At the DFT-r2SCAN level, Co2NiInSn2 (space group Cmmm, no. 65) shows a magnetic moment of 0.00 μB/formula unit.
At the HSEsol level, CaTi2O4-type magnesium chromite (remark: in its own antiferromagnetic order) shows a total spin moment of 0.00 μB per formula unit.
According to r²SCAN+rVV10, lead hexaselenohypodiphosphate (space group R-3, no. 148) has a total magnetic moment of 0.00 μB per formula unit.
At the DFT-PBEsol level, SrCaZrCrO6 (space group Pmmm, no. 47) (remark: another spin order may be lower) shows a total magnetic moment of 2.0 μB per formula unit.
At the revTPSS level, Mn3Ge (space group P63/mmc) shows a total magnetic moment of 5.01 μB/formula unit.
At the DFT-HSE06 level, LiMg14GaS16 (space group I4/mmm, no. 139) shows a magnetic moment per formula unit of 0.00 μB.
At the r²SCAN+rVV10 level, CdSb2O6 (space group P42/mnm, no. 136) shows a magnetic moment of 0.00 μB/formula unit.
According to DFT-PBE, vacancy-ordered double perovskite Rb2TeI6 (space group P4/mnc) has a total magnetic moment of 0.00 μB per formula unit.
According to DFT (LDA), T′-neodymium cuprate (remark: 4f moments left out) has a total spin moment of 0.00 μB per formula unit.
At the DFT-HSE06 level, RhPt2CuNi4 (space group I4/mmm, no. 139) (remark: another spin order may be lower) shows a total spin moment of 5.38 μB per formula unit.
At the DFT-r2SCAN level, Ba2SrIrO6 (space group R-3, no. 148) shows a magnetic moment per formula unit of 0.00 μB.
According to PBEsol+SOC, CoIr3 (space group P4/mmm) has a total magnetic moment per formula unit of 0.00 μB.